According to HSE06+D3, Sb4Se3Te3 [Cm, no. 8] has a conventional cell volume of 594.2 Å³ and a number of formula units Z of 2. According to BEEF-vdW, Y4PdAl3 [Pmm2, no. 25] has a volume of the unit cell of 193.4 Å³ and a number of atoms in the cell of 8. At the PET-OMat-S (machine-learned potential) level, rubidium(I) oxide [R-3m, no. 166] shows a unit cell volume (hexagonal axes) of 613.9 Å³ and a number of formula units Z of 6. At the r2SCAN+rVV10 level, Li2Ca2S3 [R-3m, no. 166] shows a unit cell volume (hexagonal axes, Z = 3) of 411.2 Å³ and a volume per atom of 19.58 Å³. According to r2SCAN, ScIn2AlO6 [P-6m2, no. 187] has a unit cell volume (10 atoms) of 118.6 Å³. At the WC level, CaLaCuSSe2 [Cmcm, no. 63] shows a volume of the conventional unit cell (24 atoms) of 551.4 Å³. According to SCAN, Ni [Fm-3m] has a volume of the unit cell of 41.39 Å³ and a number of atoms in the cell of 4. At the r2SCAN+rVV10 level, Th3SbN3F3 [R3m] shows a unit cell volume (hexagonal axes, Z = 6) of 1057 Å³. According to B3LYP, CsSmCdSe3 [Cmcm, no. 63] has a unit cell volume (Z = 4) of 849.4 Å³ and a volume per atom of 35.39 Å³. At the r2SCAN+rVV10 level, La3O4I [P4/mmm, no. 123] shows a cell volume V of 165.1 Å³, a number of atoms in the cell of 8 and a volume per atom of 20.64 Å³. At the r2SCAN+SOC level, Fr3RbAu4 [Pmmm, no. 47] shows a volume of the unit cell (Z = 1) of 311.0 Å³. According to PET-MAD-S 1.6+D3(BJ) (machine-learned potential), Cs4HFI2 [Cmmm, no. 65] has a unit cell volume (16 atoms) of 649.1 Å³. According to PBE, Sr2PtTeO6 [I4/m, no. 87] has a unit-cell volume (Z = 2) of 277.7 Å³. At the PET-OMat-S (machine-learned potential) level, Cu2AlS3 [Cm, no. 8] shows a cell volume (12 atoms) of 221.6 Å³. At the r2SCAN+rVV10 level, Ba2Se3 [I41md, no. 109] shows a unit cell volume of 633.8 Å³, a number of atoms in the cell of 20 and a volume per atom of 31.69 Å³. According to PBE, BaCoSb [Pnma, no. 62] has a unit cell volume of 368.8 Å³ and a number of formula units Z of 4. At the PET-MAD-S 1.6 (machine-learned potential) level, NbVRu [I4mm, no. 107] shows a cell volume (6 atoms) of 89.69 Å³ and a volume per atom of 14.95 Å³. At the r2SCAN level, Sc2Ni2In [Immm] shows a unit-cell volume (Z = 2) of 171.1 Å³. At the r2SCAN level, K2CdSiS4 [I-42m, no. 121] shows a unit cell volume (16 atoms) of 447.1 Å³. According to PBE, Ag2LiScCl6 [Fm-3m, no. 225] has a volume of the conventional unit cell of 954.2 Å³, a number of formula units Z of 4 and a volume per atom of 23.86 Å³. According to PBEsol, NaTaS3 [R3c, no. 161] has a cell volume (hexagonal axes, Z = 6) of 622.7 Å³. According to PBEsol, BaPtGa [P4/nmm, no. 129] has a volume of the conventional unit cell of 160.0 Å³, a number of atoms in the cell of 6 and a volume per atom of 26.66 Å³. According to r2SCAN+D3(BJ), InGa3TeSe2S [Cm, no. 8] has a conventional cell volume of 429.6 Å³ and a number of formula units Z of 2. According to r2SCAN, Ni10AlIn5 [Immm, no. 71] has a cell volume of 433.2 Å³ and a number of atoms in the cell of 32. According to r2SCAN+rVV10, RhAl3 [Cmcm, no. 63] has a unit-cell volume (Z = 4) of 229.8 Å³. According to r2SCAN+U+rVV10, Mn3Ga2O8 [C2/m] has a unit-cell volume of 278.5 Å³ and a number of atoms in the cell of 26. At the r2SCAN level, aluminum(III) oxide [P-1, no. 2] shows a unit cell volume (Z = 2) of 88.40 Å³. At the SCAN level, TaNbAl4 [F-43m, no. 216] shows a cell volume V of 373.6 Å³, a number of formula units Z of 4 and a volume per atom of 15.57 Å³. At the CHGNet 0.3.0 (machine-learned potential) level, TiNbN2 [P4/mmm] shows a unit cell volume of 41.28 Å³ and a number of atoms in the cell of 4. At the EAM (force field) level, TaCuCo2 [P4/mmm, no. 123] (remark: doubtful: it relaxed to a cell whose proportions differ from the given one's by over 8%) shows a volume of the unit cell (4 atoms) of 49.54 Å³. According to PBE+D3(BJ), zinc germanium dinitride [R3m, no. 160] has a unit cell volume (hexagonal axes) of 140.3 Å³ and a number of atoms in the cell of 12. According to r2SCAN+rVV10, SnGeSTe [R3m, no. 160] has a cell volume (hexagonal axes, 12 atoms) of 313.8 Å³.